Calculations on KVO2S (P4mm) with PBE yield a cell volume of 86.09 Å³ and a number of formula units Z of 1.

Calculations on Au1 Mg1 Pd1 Ti1 (F-43m) with rVV10 yield a cell volume V (Z = 4) of 272.6 Å³.

Calculations on Sn2 Sr1 Te3 (P-3m1) with HSE06 yield a cell volume V of 205.5 Å³ and a number of atoms in the cell of 6.

With r2SCAN, we obtain for TiNiBe4 (Cmmm) a unit-cell volume (Z = 2) of 117.7 Å³.

Calculations on ZrRuSi (Pnma) with PBEsol yield a unit cell volume of 189.7 Å³, a number of formula units Z of 4 and a volume per atom of 15.81 Å³.

Calculations on Li5CuBi2 (I-42d) with r²SCAN+rVV10 yield a unit cell volume of 567.0 Å³ and a number of formula units Z of 4.

Calculations on Ag1 Ca4 Mg1 (P4/mmm) with LDA yield a cell volume V of 176.9 Å³ and a number of atoms in the cell of 6.

Calculations on Ga4 Sc1 Ti2 (I4/mmm) with PET-OMat-S (machine-learned potential) yield a unit cell volume (Z = 2) of 239.6 Å³.